formula; space group; functional; magnetic moment [μB/formula unit]
TlCuHfTe3; P21/m; r2SCAN+rVV10; 0.00
Ag15 N32 P15 Si1 Zn1; #1; r2SCANh; 0.00
Cs1 F6 Pd1; #148; r²SCAN; 1.00
Bi1 Ge3 Te5 Tl1; #160; r2SCAN+rVV10; 0.00
Al2 Ir2 P1 Pt3; #111; r²SCAN; 0.00
Al1 Mn2 W1; #225; r²SCAN; 5.18
Cu3 K4 S8 Y3; #12; r²SCAN; 0.00
Ag2 F8 Zn1; #124; r²SCAN; 0.00